{"compound": "Ca2Rh4PdAs3", "space_group": "P-4m2", "method": "r2SCAN", "permittivity at 633 nm (ε1)": -6.1, "permittivity at 633 nm (ε2)": 16}
{"compound": "AuIn5S8", "space_group": "F-43m, #216", "system": "hole transport", "method": "HSE06 with spin–orbit coupling", "Seebeck coefficient at 900 K (doping 1e+18 per cm³) [μV/K]": -220, "Seebeck coefficient at 900 K (doping 1e+19 per cm³) [μV/K]": 32, "Seebeck coefficient at 900 K (doping 1e+20 per cm³) [μV/K]": 398, "Seebeck coefficient at 900 K (doping 1e+21 per cm³) [μV/K]": 214}
{"compound": "Hf2SnGeO8", "space_group": "Cmm2, #35", "method": "HSE06", "theoretical band gap [eV]": 4.33}
{"compound": "CaMg5O6", "space_group": "C2/m", "system": "temperature: 900, bands: hse06, carriers: electrons, doping: 19", "method": "strained cells' levels (r²SCAN, without spin-orbit coupling)", "electrons' deformation potential [eV]": 7.0}
{"compound": "Nb2MoZn6", "space_group": "Cmc2_1, #36", "method": "r2SCAN", "formation energy [eV/atom]": -0.19}
{"compound": "CaCuMg6O8", "space_group": "P4/mmm, #123", "method": "r²SCAN+U", "permittivity at 633 nm (ε1)": 2.9, "permittivity at 633 nm (ε2)": 0.22}
{"compound": "cubic ZnSe(110)/tetragonal SnO2(100) stack", "method": "r²SCAN+rVV10", "work of separation [J/m²]": 0.47, "shortest distance across [Å]": 2.03, "interface dipole [eV]": -0.47}
{"compound": "SrEuZnTe3", "space_group": "Cmcm, #63", "method": "r²SCAN+rVV10", "sizes of spin moments (with spin-orbit coupling, Eu) [μB]": 6.86, "net spin moment (with spin-orbit coupling) [μB per formula unit]": 6.98}
{"compound": "ScZnAlGe2", "space_group": "P3m1, #156", "method": "r2SCAN", "mean Bader charge (Sc) [e]": 1.59, "mean Bader charge (Zn) [e]": 0.23, "mean Bader charge (Al) [e]": 1.82, "mean Bader charge (Ge) [e]": -1.82}
{"compound": "TiIrSi(001) surface", "space_group": "Pnma, #62", "system": "Ti termination above Si", "method": "r2SCAN", "work function [eV]": 3.98}
{"compound": "LaCuOS", "space_group": "P4/nmm, #129", "method": "r2SCAN", "formation energy [eV/atom]": -2.27}
{"compound": "BaSnAs2", "space_group": "I4/mcm, #140", "method": "r²SCAN+rVV10", "elongation of the equilibrium shape": 1.11, "flatness of the equilibrium shape": 1, "share of the equilibrium shape on its main form of face [%]": 44, "mean surface energy of the equilibrium shape [J/m²]": 0.655, "formation energy of a 5 nm particle [eV per atom]": -0.654, "sphericity of the equilibrium shape": 0.97}
{"compound": "scheelite-type BaWO4", "method": "AMSET (on r²SCAN's bands)", "mobility of electrons in the photodiode [cm²/(V s)]": 1.8, "mobility of holes in the photodiode [cm²/(V s)]": 0.9}
{"compound": "Cu2SiO3", "space_group": "P-3, #147", "method": "r2SCAN", "formation energy [eV/atom]": -1.62}
{"compound": "NaLi3CoTeO6", "space_group": "C2, #5", "method": "HSE06", "sizes of the largest moments within atomic spheres (Co) [μB]": 2.62}
{"compound": "Co2Cu3Al2(11-20) surface", "space_group": "R3m, #160", "system": "3.9 Å thick film", "method": "PBEsol+DMFT", "largest lasting moment of a d shell in the paramagnet [μB]": 1.655, "largest instantaneous moment of a d shell [μB]": 1.867, "mass enhancement of the quasiparticles": 3.777}
{"compound": "RbPtPb", "space_group": "C2/m", "method": "r2SCAN", "unscreened plasma energy of free electrons [eV]": 3.35, "least unscreened plasma energy over polarisations [eV]": 1.09, "lowest plasmon [eV]": 8.24, "plasmonic quality −ε1/ε2 at 633 nm": 0.05, "sunlight absorbed by an opaque piece [%]": 52}
{"compound": "CuAu-type NiPt", "method": "HSE06", "magnetic moment [μB/atom]": 0.73, "lab value": "NiPt (disordered, Fm-3m): saturation moment per atom 0.25 μB (disordered, vibrating sample magnetometer)"}
{"compound": "LaCoSn2", "space_group": "Pnma", "system": "119Sn Mössbauer spectrum", "method": "r2SCAN", "mean isomer shift against CaSnO3 or SnO2 [mm/s]": 1.87}
{"compound": "V4NiAuC2", "space_group": "P-6m2, #187", "method": "r2SCAN", "Curie temperature [K]": 30, "mean field temperature [K]": 37, "Curie Weiss temperature [K]": 37, "magnon bandwidth [meV]": 121}
{"compound": "K2Pb3Cl8", "space_group": "C2/m, #12", "method": "r²SCAN+rVV10", "volume [Å³/atom]": 34.1}
{"compound": "ScMoO3(0001) surface", "space_group": "R3c, #161", "method": "r²SCAN+U", "remark": "may be polar", "surface energy [J/m2]": 1.70}
{"compound": "V2W7", "space_group": "P-3m1, #164", "method": "r2SCAN", "interband ε2 (3 eV)": 20, "interband ε2 (5 eV)": 25}
{"compound": "BaCaS2", "space_group": "R-3m, #166", "system": "(0001) in-plane biaxial strain of +1.6%, no out-of-plane cell relaxation", "method": "PET-MAD-S 1.6 (machine-learned potential)", "lowest optical phonon at the zone centre (negative if imaginary) [cm⁻¹]": 102.9}
{"compound": "ScCoRuSn", "space_group": "F-43m, #216", "method": "r2SCAN", "shear modulus [GPa]": 91.4, "Young's modulus [GPa]": 226, "Poisson ratio": 0.24, "density [g/cm³]": 8.63, "hydrostatic bulk modulus [GPa]": 143, "universal anisotropy index": 0.05}
{"compound": "Nb3Ru3Ge2Si", "space_group": "P31m, #157", "method": "r2SCAN", "states at the Fermi level [per eV per atom]": 0.62}
{"compound": "Lu6Ga2N", "space_group": "Fm-3m, #225", "method": "MACE-MPA-0 (machine-learned potential)", "bulk modulus [GPa]": 60}
{"compound": "melt-quenched amorphous La–Hf–O (18.2 at.% La, 18.2 at.% Hf and 63.6 at.% O)", "system": "zirconium-on-hafnium substitution", "method": "HSE06", "remark": "this method failed its lab check; a learned potential made the glass", "standard deviation over sites of the transition level above valence band (0/-1) [eV]": 0.23}
{"compound": "Hf2Zr3N4(10-14) surface", "space_group": "P-3m1, #164", "method": "r2SCAN", "surface energy [J/m2]": 1.80}
{"compound": "Sr2NiPdO5", "space_group": "Cmc21", "method": "r²SCAN+U shifted to the HSE06 gap", "theoretical onset above band gap [eV]": 0.46, "onset of direct absorption at 10 per μm [eV]": 2.96, "direct absorption at 589 nm [per μm]": 1.1, "efficiency of an ideal solar cell 0.5 μm thick by direct absorption [%]": 17.6}
{"compound": "LiLuS2", "space_group": "I4_1/amd, #141", "method": "SCAN+rVV10", "electron effective mass [m_e]": 0.35}
{"compound": "Y2Hg9Ge4F24", "space_group": "P-1, #2", "method": "r²SCAN+D4", "shear modulus [GPa]": 6, "Young's modulus [GPa]": 16}